DFT results

With PBEsol, we obtain for Be2Cd2ZnHgS6 (Cm) (+0.75% shear strain between [100] and [010]) (remark: doubtful) a mean electronic relative permittivity of 6.561 and a long-wavelength refractive index (mean over directions) of 2.562.

With PBEsol, we obtain for rhombohedral Sc₂Se₃ (No. 167) (remark: doubtful) a mean electronic relative permittivity of 10.78, a mean lattice thermal conductivity at 300 K of 3.994 W/(m K), a lattice thermal conductivity across the c axis at 300 K of 3.283 W/(m K), a lattice thermal conductivity along the c axis at 300 K of 5.414 W/(m K), a mean lattice thermal conductivity at 300 K with a single isotope of each element of 4.047 W/(m K) and a long-wavelength refractive index (mean over directions) of 3.283.

Calculations on tetragonal CsNaPdH₂ (No. 107) (-1.5% (001) biaxial strain) with r2SCAN+D3(BJ)-ATM (remark: doubtful) yield a mean electronic relative permittivity of 7.106 and a long-wavelength refractive index (mean over directions) of 2.666.

Calculations on tetragonal BaSrTa₂N₂O₄ (No. 107) with r2SCAN+D3(BJ)-ATM yield a mean electronic relative permittivity of 5.367 and a long-wavelength refractive index (mean over directions) of 2.317.

With r2SCAN, we obtain for Na2LiRhH6 (Fm-3m) a mean electronic relative permittivity of 3.844, a long-wavelength refractive index (mean over directions) of 1.961 and a birefringence (extraordinary less ordinary index) of 0.000.

Calculations on tetragonal PbZn₄SSe₄ (No. 119) with PBEsol (remark: doubtful) yield a mean electronic relative permittivity of 7.915 and a long-wavelength refractive index (mean over directions) of 2.813.

With r2SCAN, we obtain for CsKAuP (P21/m) (remark: doubtful) a mean electronic relative permittivity of 6.161 and a long-wavelength refractive index (mean over directions) of 2.482.

Calculations on Sr2ZnCdO2Se2 (Cm) (on the lattice of Sr2ZnCdO2Te2) with r2SCAN+D3(BJ) yield a mean electronic relative permittivity of 4.637 and a long-wavelength refractive index (mean over directions) of 2.153.